Simulation summary

formula & symmetry & case & method & result \\
\hline
cubic Co8N & #225 & - & MACE-MPA-0 (machine-learned potential) & formation energy 0.07 eV/atom \\
tetragonal YSc2SnC & #123 & - & MACE-MPA-0 (machine-learned potential) & shear modulus (Hill average) 68.16 GPa; Young's modulus (Hill average) 163.6 GPa; elastic constant C11 192.6 GPa; elastic constant C12 58.64 GPa; elastic constant C13 42.06 GPa; elastic constant C33 155.5 GPa \\
orthorhombic La4InSnN & #63 & - & r2SCAN meta-GGA & electrons per atom (filled shells, N 2p) 3.9; band centre from the Fermi level (filled shells, N 2p) -3.13 eV \\
tetragonal Sr3SbSe4 & #139 & - & r²SCAN+rVV10 & colour CIELAB (L*) 57; colour CIELAB (a*) 45; colour CIELAB (b*) 18; colour CIELAB (C*) 49 \\
UAuGa & P63/mmc & - & PBEsol+SOC & density of states within about 0.2 eV of the Fermi level 1.522 states/eV per atom; largest spin moment on one atom 2.306 μB; largest orbital moment on one atom, in size 1.069 μB \\
Y4SbTe2Se & P2/m & - & r²SCAN+rVV10 & unscreened plasma energy of free electrons 3.67 eV; least unscreened plasma energy over polarisations 3.15 eV; lowest plasmon 15.77 eV; sunlight absorbed by an opaque piece 55 %; daylight through a 10 nm film 63 %; width of hyperbolic range 0.00 eV \\
monoclinic VOF3 & #9 & temperature: 300 & Boltzmann equation in PET-MAD, on a structure that the potential relaxed and DFT didn't & mean lattice thermal conductivity at 300 K by the Boltzmann equation in a learned potential 1.73 W/(m K); lattice thermal conductivity in its best direction at 300 K by the Boltzmann equation in a learned potential 2.73 W/(m K); lattice thermal conductivity in its worst direction at 300 K by the Boltzmann equation in a learned potential 1.14 W/(m K); ratio of the best direction's lattice thermal conductivity to the worst's at 300 K by the Boltzmann equation in a learned potential 2.40; mean lattice thermal conductivity with one isotope of each element at 300 K by the Boltzmann equation in a learned potential 1.73 W/(m K); mean width of the phonons, as a share of their frequency, at 300 K by the Boltzmann equation in a learned potential 4.60 % \\
Zr3Ni & Pnma & (011) surface, no spin & r2SCAN meta-GGA & surface energy 1.97 J/m2 \\